First-principles data

When MoBr3 (P6_3/mcm) is calculated with r2SCAN+U+rVV10, the electron mass m* in the basal (ab) plane is 4.1 m_e and the effective electron mass in the c direction is 1.0 m_e.
When RbAgMgSe2 (Cmme) is calculated with r2SCAN+rVV10, the electron effective mass along the b axis is 0.27 m_e, the effective electron mass in the a direction is 0.35 m_e and the effective electron mass in the c direction is 0.79 m_e.
When ErBiO4 (C2/c) is calculated with r²SCAN, the effective electron mass in the c direction is 0.29 m_e, the electron effective mass along the b axis is 0.38 m_e and the effective mass of electrons normal to the (100) plane is 0.39 m_e.
We ran r2SCAN+rVV10 on C30H26MnN4O4S2 (P-1) and found that its electron effective mass along a direction 19° from the reciprocal axis c* is 9.1 m_e, its effective electron mass along a direction 21° from [010] is 13 m_e and its conduction-band effective mass 10° off the bc-plane normal is 22 m_e.